Simulation summary

Calculations on C4H10N4O6 in P2_1/c, #14 with r2SCAN+rVV10 yield a first-order pressure coefficient of the electronic gap of -32.3 meV/GPa, a calculated ∂Eg/∂(ln V) of 0.55 eV, a calculated volume deformation potential of the minimum direct band gap of 0.55 eV and a bulk modulus under hydrostatic loading of 16.9 GPa.
With r2SCAN+rVV10, we obtain for In2SbSe in P4/mmm a current spin polarization P (majority minus minority) of 0.00 %, a vF (rms) of 10.66 10⁵ m/s, a minimum plasma frequency over all directions of 5.78 eV, a ρλ figure of merit of 16.0 10⁻¹⁶ Ω m², a best-axis ρλ product of 15.5 10⁻¹⁶ Ω m² and a (ρλ)_max (worst axis) of 17.1 10⁻¹⁶ Ω m².
With r2SCAN, we obtain for B20 OsSi (spin polarization neglected) a shear modulus of 87.7 GPa and a Young's modulus of elasticity of 233 GPa.
With HSE06 with spin–orbit coupling, we obtain for electrons in NaHF2 in I4/mcm a maximum power factor divided by relaxation time at 300 K of 3.2 ×10¹⁰ W/(m K² s), a maximum power factor divided by relaxation time at 600 K of 8.8 ×10¹⁰ W/(m K² s) and a maximum power factor divided by relaxation time at 900 K of 16 ×10¹⁰ W/(m K² s).
With r2SCAN, we obtain for UNH in R-3m, #166 a nitrogen electric field gradient (Vzz) of 0.81 ×10²¹ V/m², an asymmetry parameter η of the N EFG tensor of 0.00, a magnitude of the N quadrupole coupling constant of 0.399 MHz, a highest N NQR frequency of 0.299 MHz, a hydrogen electric field gradient (Vzz) of 0.11 ×10²¹ V/m² and an asymmetry parameter η of the H EFG tensor of 0.00.
With PBEsol, we obtain for ZrTaW2Si2 in Fmm2, #42 an intrinsic resistivity at 300 K of 49 μΩ·cm.
With r2SCAN+rVV10 with HSE06 band edges, we obtain for GaGeTe on PtS2 a CBM of GaGeTe relative to PtS2 of 0.442 eV.
With r2SCAN, we obtain for MnAl12 in Im-3 a ρ_calc of 3.03 g cm⁻³, an E_compound − E_competing phases of 3 meV per atom, an atomisation energy per atom of 3.63 eV/atom and a DOS at the Fermi level of 0.29 per eV per atom.
Calculations on LaSeF in P-6m2 with r2SCAN yield a vibrational free energy at 50 K of 32 meV per atom, a vibrational free energy at 100 K of 28 meV per atom, a vibrational free energy at 200 K of 9 meV per atom, a vibrational free energy at 298 K of -21 meV per atom, a vibrational free energy at 600 K of -155 meV per atom and a vibrational free energy at 1000 K of -392 meV per atom.
With r2SCAN+rVV10, we obtain for YNi2Si2 in I4/mmm, #139 (partner: Mg(0001), face: (1 1 0)) a work of adhesion to Mg(0001) (r2SCAN+rVV10) of 3.03 J m⁻² and an adhesion-to-cohesion ratio for contact with magnesium (0001) at the r²SCAN-rVV10 level of 2.14.
Calculations on substitutional N on the S site (N_{S}) in ScPSe3S in P-1, #2 with r2SCAN+rVV10 with HSE06 band edges (remark: further charges may be stable) yield an ε(+1/−1) − Ev of 0.44 eV and an Ec − ε(+1/−1) of 1.56 eV.
With r2SCAN+rVV10, we obtain for Cd4Mn5SbTe8 in I-4m2 a magnetization M of 0.8 μ_B/atom.
With r2SCAN, we obtain for a (13-1)-oriented surface of AgAu2Al3O6 in C2/m, #12 a surface IP of 5.1 eV.
With r2SCAN, we obtain for CaPt6Ga4 in P-6m2, #187 a hyperbolic bandwidth of 0.00 eV and an avg. Im ε_inter for λ from 800 to 2500 nm of 40.
With r2SCAN, we obtain for Sc4NiBi2 in I4/mcm, #140 a shear modulus of 37 GPa and a Young's modulus of elasticity of 91 GPa.
With LDA, we obtain for InSiTe3 in C2/m a lowest zone-center optical phonon frequency (negative if imaginary) of 36.07 cm-1.
With r2SCAN+rVV10, we obtain for Mn(O2)F4 in P-1, #2 (remark: has imaginary modes) a largest imaginary phonon frequency of -333 cm-1.
With r2SCAN, we obtain for Nb2RhAu in P4/mmm, #123 a wavelength of the reflectance dip of 420 nm and a reflectance at the dip minimum of 52 %.
Calculations on TlSrInCl6 in P-31c, #163 with HSE06 yield a calculated direct band gap of 4.31 eV, a calculated E_gap with SO coupling of 4.18 eV and a calculated lowest direct energy gap with spin–orbit effects of 4.25 eV.
Calculations on Co2TaAl in Fm-3m with r2SCAN yield an enthalpy of formation of -0.5 eV/atom.
With r2SCAN with HSE06 band edges, we obtain for interstitial O (O_{i}) in pyrochlore Sc2Si2O7 in Fd-3m, #227 (in the growth limit that most favours this defect) (remark: further charges may be stable) a formation energy E_f of the defect with charge 0 for a Fermi level at the top of the valence band of 4.24 eV, a formation energy E_f of the defect with charge -1 for a Fermi level at the top of the valence band of 7.24 eV and a formation energy E_f of the defect with charge -2 for a Fermi level at the top of the valence band of 10.32 eV.
Calculations on Ag2CdSnSTe3 in Cc, #9 with MS-B86bl (remark: doubtful: it includes the strain energy of another functional's geometry) yield an energy difference ΔE with respect to the Cm arrangement having 67% dissimilar-atom pairs of 1.077 meV per atom.
With HSE06, we obtain for a random alloy of GaTe0.25Se0.75 in P63/mmc a calculated VBM–CBM gap of 1.7 eV.
Calculations on K2Ag2HfTe4 in C222, #21 with r2SCAN+rVV10 yield an electron effective mass m* of 0.58 m_e.
Calculations on Cs2Cd3Br8 in C2/m, #12 with r2SCAN with spin–orbit coupling yield a spin-orbit-induced spin splitting in the valence band of 0.00 meV, a spin-splitting parameter α of the valence band of 0.00 eV Å, a SOC-induced conduction-band spin splitting of 0.00 meV and a coefficient α of the linear-in-k spin splitting in the conduction band of 0.00 eV Å.
Calculations on La4Mg5Ge6 in Cmc2_1, #36 with r2SCAN (remark: metallic, and in good metals electrons carry most of the heat) yield a Pugh's ratio B/G of 1.33, a longitudinal wave velocity of 4.96 km/s, a S-wave velocity VS of 3.04 km/s, a Debye sound velocity vD of 3.36 km/s, a Debye temperature (ΘD) of 343 K and a minimum phonon thermal conductivity of 0.73 W/m·K.
With r2SCAN+rVV10, we obtain for C2/m Pt3Si(110) on Cmc21 Si2N2O(110) (remark: this method failed a lab check: work of separation) a W_sep of 2.21 J m⁻².
With r2SCAN, we obtain for Bi3O4F in P2/c, #13 a dNN(Bi–O) of 2.08 angstrom and a dNN(Bi–F) of 2.63 angstrom.
Calculations on CaZrV2O8 in I-4m2, #119 with HSE06 yield a calculated VBM–CBM gap of 4.1 eV.
Calculations on SnTe2Se6 in C2/m, #12 (for T = 300 K) with r2SCAN+rVV10 yield a phonon thermal conductivity (κph) of 2.7 W/m·K, a phonon thermal conductivity of the isotopically pure crystal of 2.8 W/m·K, a κL at 100 nm grain size of 1.9 W/m·K, a lattice thermal diffusivity αL of 1.9 mm²/s, a constant-volume volumetric heat capacity ρc_v of 1.47 MJ/(m³ K) and a heat-capacity-weighted anharmonic phonon linewidth as a percentage of frequency of 5.0.
With r2SCAN+D4, we obtain for Mg2Cd2Zn2SO5 in C2 a harmonic mean of the directional hole effective masses of 0.665 m_e.
With r2SCAN, we obtain for K2NaIrO4 in I-4, #82 a magnetization M of 0.2 μ_B/atom.